Simulation summary

crystal	space group	method	mean distance between the indium site and the 4 closest atoms [Å]
monoclinic IrInS<sub>4</sub> (iridium indium sulfide)	#10	r²SCAN	2.570